Computed values

## LaRu2Al2 [I4/mmm, tetragonal]
HSE06 results
unit cell volume: 190.0 Å³
number of formula units Z: 2

## Ga2AlAsSb2 [Cm, monoclinic]
MS2 results
unit cell volume: 642.6 Å³
number of formula units Z: 4

## CdZn5S4Te2 [P3m1]
PET-MAD-S 1.6 (machine-learned potential) results
unit cell volume: 278.7 Å³
number of atoms in the cell: 12

## Rb2ErPuTe4 [P2/m, monoclinic]
r2SCAN+rVV10 results
unit cell volume (8 atoms): 298.6 Å³